- TiAg3Zn12 (P4/mmm, No. 123), aluminum atom occupying a zinc lattice site (site 2 of 5), 8.33% Al substitution: r2SCAN lattice constant a 3.972 Å, lattice parameter c 15.12 Å, average of the 12 shortest interatomic distances from the doping site 2.784 Å, relative change in mean atomic volume 0.848 %
- MgIrB (P-6m2, No. 187): r2SCAN 5d orbital population per Ir atom (occupied states) 8.1, normalized first moment of the occupied Ir 5d projected density of states about E_F -3.86 eV, 2p orbital population per B atom (occupied states) 2.7, normalized first moment of the occupied B 2p projected density of states about E_F -4.72 eV
- 4H-SiC (P63mc), Si vacancy: r2SCAN (remark: v_Si(-4) may not be converged; v_Si can rearrange into a lower defect) trap level E_t − E_v (3−/4−) 2.77 eV
- SrLaAsS (R3m), +1.8% shear strain between [11-20] and [0001]: PBEsol lowest zone-center optical phonon frequency (negative if imaginary) 95.81 cm^-1